SrCaPb2O6 (I-42m)
functional: LDA
volume of the conventional unit cell: 277.2 Å³
number of atoms in the cell: 20